Simulation summary

When C₆H₆N₂OS₂ [P2₁] is calculated with revTPSS (remark: doubtful: it includes the strain energy of another functional's geometry), the E_f is 0.0 eV/atom. We ran r²SCAN on Tl₂Zn₃RhF₁₂ [C2/m] and found that its E_f is -2.2 eV/atom. When Rh₄Cu₃Ge [I4/mmm] is calculated with r²SCAN, the E_f is -0.1 eV/atom. We ran r²SCAN on Tl₆WO₁₂ [R-3] and found that its E_f is -1.1 eV/atom.